Calculated properties

compound; symmetry; case; theory; remark; result
C4H5BrN2O; P-1, no. 2; (001)-plane biaxial strain: -3%; r2SCAN+D3(BJ); doubtful; conduction-band effective mass 3.48 mₑ
CoRh3Fe2Ga2; Fmmm, no. 69; -; DFT-HSE06; -; calculated band-gap energy 0.00 eV
Ta3Ni4; I4/mmm, no. 139; -; PET-OMat-S (machine-learned potential); -; enthalpy of formation -0.28 eV atom⁻¹
Bi4MgO8; P-1, no. 2; -; HSE06 + spin-orbit coupling; -; Seebeck coefficient S of the undoped material at 900 K -458 μV/K
MgIr2Al; P4/mmm, no. 123; -; DFT-r2SCAN; -; "mean atoms-in-molecules (AIM) charge on Mg 1.63 e; mean atoms-in-molecules (AIM) charge on Ir -1.91 e; mean atoms-in-molecules (AIM) charge on Al 2.19 e"
CaNpZrO6; P-31c, no. 163; -; r2SCAN+U; -; enthalpy of formation -3.32 eV atom⁻¹
Zr3W4N12(1 1 1) surface; P4/nbm, no. 125; -; DFT-r2SCAN; -; surface ionization energy 4.80 eV
2H-tungsten telluride; -; -; r2SCAN + spin-orbit coupling; The undoped crystal's own electrons and holes change the coefficient by 10 μV/K or more up to 10¹⁹ per cm³ at 900 K, and the second set's often at heavier doping and lower temperature too. Those values hang on the gap, and on giving electrons and holes the same relaxation time. r2SCAN usually makes a gap too narrow. HSE06 gives these bands a gap of 0.98 eV; "intrinsic σ/τ at 600 K 0.0059 ×10¹⁸ per Ω m s; intrinsic σ/τ at 900 K 0.14 ×10¹⁸ per Ω m s"
Ag2MgGeS4; Pmn21, no. 31; -; DFT-r2SCAN; -; "pressure coefficient dω/dp of the highest optical phonon 7.2 cm-1/GPa; mode Grüneisen parameter of the highest-frequency phonon 1.07; smallest Gruneisen parameter of phonon modes at 50 cm-1 and above -1.1; B0 58 GPa"
amorphous Si3N4; -; Fe on Si's site, mean over sites; DFT-HSE06; "this method missed its lab check in oxides; a learned potential made the glass; only 1 of 6 sites gave a value"; "vertical charge transition level above the VBM, charge -1 to 0 0.23 eV; energy separation from the vertical -1 → 0 level up to the conduction band edge 3.95 eV; vertical charge transition level above the VBM, charge -2 to -3 4.24 eV; energy separation from the vertical -2 → -3 level up to the conduction band edge -0.14 eV"
CaPbTeO6; P312, no. 149; -; DD-RSH-CAM with spin-orbit coupling; -; calculated band-gap energy 4.86 eV
SrIrIn3; Imma; -; DFT-r2SCAN; -; "principal EFG component Vzz at the Sr site 2.18 ×10²¹ V/m²; strontium electric field gradient (EFG) asymmetry parameter 0.83; Sr quadrupolar coupling constant CQ (absolute value) 16.1 MHz; highest-frequency Sr NQR line 2.53 MHz"
Ni7Ge4; Imm2, no. 44; -; DFT-r2SCAN; -; resistivity–mean free path product along the worst axis 17.6 ×10⁻¹⁶ Ω m²
BiAs3Se6; P21/m, no. 11; (001)-plane biaxial strain: -1.5%; DFT-HSE06; -; calculated min. direct gap 1.307 eV
CeThS4; P4/mmm; -; DFT-r2SCAN; -; "3p orbital population per S atom (occupied states) 4.5; centroid of the occupied S 3p PDOS (E_VBM = 0) -1.90 eV"
NaP5; Pnma, no. 62; -; DFT-r2SCAN; -; "m*_DOS (electrons) 1.4 mₑ; conduction-band effective DOS at 300 K 4.1e+19 per cm³; E_CB2 − E_CB1 0.00 eV; hole effective mass 0.65 mₑ; mh* (DOS) 1.9 mₑ; Nv at 300 K 6.5e+19 per cm³"
PtPd2Te6(10-11) surface; R-3, no. 148; t_film = 11.3 Å; DFT-r2SCAN; -; γ_surf 0.57 J/m2
Ba3Ir(CN)3; P63/m; holes; r2SCAN + spin-orbit coupling; The undoped crystal's own electrons and holes change the coefficient by 10 μV/K or more up to 10¹⁸ per cm³ at 600 K and up to 10¹⁹ at 900 K, and the second set's often at heavier doping and lower temperature too. Those values, of which some even have their sign reversed, hang on the gap, and on giving electrons and holes the same relaxation time. r2SCAN usually makes a gap too narrow. HSE06 gives these bands a gap of 1.15 eV; "thermoelectric power at 900 K and a carrier density of 1e+18 cm⁻³ -152 μV/K; thermoelectric power at 900 K and a carrier density of 1e+19 cm⁻³ 303 μV/K; thermoelectric power at 900 K and a carrier density of 1e+20 cm⁻³ 353 μV/K; thermoelectric power at 900 K and a carrier density of 1e+21 cm⁻³ 153 μV/K"
HfZr2; P6/mmm, no. 191; (0001)-plane biaxial strain: -1.5%; rev-vdW-DF2; -; lowest ω_opt(Γ) (< 0 if imaginary) 81.09 cm^-1
Zn1.5Ni0.5P2O7; C2/m, no. 12; disordered solid solution; r2SCAN+U; -; "average first-neighbour Ni–O interatomic distance 2.02 Å; average first-neighbour Zn–O interatomic distance 2.03 Å"
Ba3CaGeN4; P21/c, no. 14; -; DFT-r2SCAN; -; V/N 19.4 Å^3/atom
Ti5Si4(3 0 2) surface; P41212, no. 92; -; DFT-r2SCAN; -; γ_surf 2.14 J/m2
Sr3Nb2VO9; P-3m1, no. 164; -; DFT-HSE06; -; maximum absolute local magnetic moment on V (atomic-sphere integration) 1.89 μ_B
Mg2Al2S2Se3; P-3m1, no. 164; 2D sheet, 1-layer-thick film; rVV10; -; cleavage energy 0.31 J/m2
Y3ScO6; Cmc21; Ni on Sc's site; r2SCAN with HSE06 band edges; -; "(0/−1) charge transition level above the VBM 2.11 eV; (0/−1) charge transition level below the CBM 3.29 eV; (−1/−2) charge transition level above the VBM 3.35 eV; (−1/−2) charge transition level below the CBM 2.04 eV; (−2/−3) charge transition level above the VBM 4.83 eV; (−2/−3) charge transition level below the CBM 0.56 eV"
wurtzite aluminum nitride; P63mc, no. 186; Ga–Y defect pair (Ga_Al–Y_Al); DFT-HSE06; -; "complex binding energy for EF at the VBM (positive means attraction) 0.01 eV; complex binding energy for EF at midgap (positive means attraction) -0.01 eV; complex binding energy for EF at the CBM (positive means attraction) -0.01 eV; complex binding energy for neutral pair from neutral constituents (positive means attraction) -0.01 eV"
Sc3RhGa3Si2; P-62m, no. 189; -; DFT-r2SCAN; -; "free-carrier plasma energy without interband screening 2.87 eV; minimum unscreened plasma energy over polarizations 2.82 eV; lowest bulk plasmon energy 15.50 eV; solar-weighted absorptance of an optically thick sample 50 %; visible light transmittance of a 10 nm film 23 %; spectral width of the hyperbolic regime 0.00 eV"
Lu6Cu23; Fm-3m, no. 225; -; DFT-r2SCAN; -; "Re εr at 633 nm wavelength -9.3; imaginary part of the dielectric constant at a wavelength of 633 nm 11"
RbSrBrCl2; P4/mbm, no. 127; -; DFT-r2SCAN; -; r2SCAN band gap without spin-orbit coupling 5.41 eV
MgHg5Se4Te2; P3m1, no. 156; -; PET-MAD-S 1.6 (machine-learned potential); -; V/N 31.2 Å^3/atom
Ca5Ir2Bi; I4/mcm, no. 140; -; DFT-r2SCAN; -; "Re εr at 633 nm wavelength 3.8; imaginary part of the dielectric constant at a wavelength of 633 nm 10"
Zr5Mn4In; P4/mmm, no. 123; -; DFT-r2SCAN; -; "free-carrier plasma energy without interband screening 3.28 eV; minimum unscreened plasma energy over polarizations 1.16 eV; lowest bulk plasmon energy 14.79 eV; −Re(ε)/Im(ε) at a wavelength of 633 nm 0.11; solar-weighted absorptance of an optically thick sample 41 %; visible light transmittance of a 10 nm film 26 %"